Simulation summary

Formula; Space group; Method; Result
Ta2NbCN2; P3m1; PBEsol; "lowest Γ-point phonon frequency excluding acoustic modes (imaginary reported as negative) 119.0 cm⁻¹; ab-plane electron-phonon resistivity at room temperature 13.37 micro-ohm cm; 300 K lattice-scattering resistivity along c 109.3 micro-ohm cm; electron-phonon coupling constant λ 0.269; electron MFP at room temperature 7.431 nm"
Ir2CuAl; P3m1; PET-OMat-S (machine-learned potential); lowest Γ-point phonon frequency excluding acoustic modes (imaginary reported as negative) 81.77 cm⁻¹